r²SCAN+rVV10 gives CdHg2Rb2Se4 (C2/m, monoclinic) a hull distance of 44 meV/atom, a cohesive energy per atom of 2.47 eV/atom, a density ρ of 6.32 g/cc and a formation energy with SOC of -0.776 eV/atom. HSE06+BSE gives C6FeGe2N6 (P-3, trigonal) a lowest dipole-allowed exciton energy of 4.273 eV and a BSE refractive index at 589 nm of 2.063. r2SCAN meta-GGA gives Al5Ba4InSr (P-6m2, hexagonal) a lightness in the CIE L*a*b* color space of 75, a CIELAB a* of 2, a CIELAB b* (+ yellow, − blue) of 2 and a CIELAB chroma C* of 3. r²SCAN+rVV10 with HSE06 band edges predicts that cubic SrZrO3(110) with an orthorhombic BaZnF4(010) overlayer has a VBO (BaZnF4 relative to SrZrO3) of -3.32 eV and a CBO (BaZnF4 relative to SrZrO3) of -1.00 eV.